Computed values

Formula & Symmetry & Case & Method & CBM depth below vacuum [eV] \\
\hline
hexagonal SnAt2 & P6_3mc, no. 186 & isolated sheet, 3 layers & N12-SX & 3.5 \\
orthorhombic TaBiO4 & Pnc2, no. 30 & (010) facet, top layer O, then O and BiTa, from the bulk band edges & r²SCAN & 3.2 \\
Ge2PtS2Te2 & - & neutral Pt monovacancy (V_Pt) in a sheet, 35-atom cell & HISS & 5.3 \\
monoclinic RhSiTe & P2_1/c, no. 14 & (001) facet, top layer Te, then Si, from the bulk band edges & r²SCAN & 4.5 \\
rhombohedral Sr6YGaB6O18 & R-3, no. 148 & (11-20) facet, top layer SrO, then Sr, from the bulk band edges & r²SCAN & -1.1 \\
rhombohedral ordered Mg0.5Hg0.5S & R3m, no. 160 & (11-20) facet, top layer MgHgS2, then MgHgS2, from the bulk band edges & r²SCAN & 4.8 \\
orthorhombic Hg2MgTe3 & Cmc2_1, no. 36 & (100) facet, 6.9 Å film & r²SCAN & 3.7 \\
monoclinic C5H6O6U & P2_1/c, no. 14 & (011) facet, top layer a half layer of O, then H, from the bulk band edges & HSE & 4.0 \\
cubic Zn4OS3 & P-43m, no. 215 & (100) facet, top layer a half layer of Zn, then OS, from the bulk band edges & r²SCAN & 4.1 \\
scheelite VLuO4 & - & (101) facet, 13.5 Å film & AM05 & 3.0 \\
orthorhombic Sn2BaS5 & Pccn, no. 56 & (011) facet, top layer S, then S and S, from the bulk band edges & HSE & 4.1 \\
Sr2YSbO6 & R-3 & (01-12) surface, ending in 2 O over YSb, from the bulk band edges & HSE & 0.6 \\